Calculations on PtZnIn (space group P-62m, #189) with DFT-r2SCAN yield a density of states at the Fermi level of 0.27 per eV per atom.
Calculations on ZrIr2 (space group I41/amd) with DFT-r2SCAN yield a density of states at the Fermi level of 0.52 per eV per atom.
With DFT-r2SCAN, we obtain for Y₄MgIr (space group F-43m, #216) a density of states at the Fermi level of 1.02 per eV per atom.
With DFT-r2SCAN, we obtain for Hf₃TaC₄ (space group Cmmm, #65) a density of states at the Fermi level of 0.17 per eV per atom.
With DFT-r2SCAN, we obtain for Mg₃AuN (space group Pm-3m, #221) a density of states at the Fermi level of 0.26 per eV per atom.
Calculations on Y₂ReC₂ (space group Pnma, #62) with DFT-r2SCAN yield a density of states at the Fermi level of 0.38 per eV per atom.
Calculations on Ca₃Ag₈Zn₃ (space group Immm, #71) with DFT-r2SCAN yield a density of states at the Fermi level of 0.41 per eV per atom.
With DFT-r2SCAN, we obtain for La₂Zr₃Sn₄ (space group P2₁/c, #14) a density of states at the Fermi level of 0.68 per eV per atom.
Calculations on MgIn2 (space group Cmcm) with DFT-r2SCAN yield a density of states at the Fermi level of 0.40 per eV per atom.
Calculations on SrIrZnGa (space group R3m, #160) with DFT-r2SCAN yield a density of states at the Fermi level of 0.44 per eV per atom.
With DFT-r2SCAN, we obtain for FeRh₂Ir₈ (space group C2/m, #12) a density of states at the Fermi level of 0.95 per eV per atom.
With DFT-r2SCAN, we obtain for MgRh₃ (space group Imm2, #44) a density of states at the Fermi level of 0.60 per eV per atom.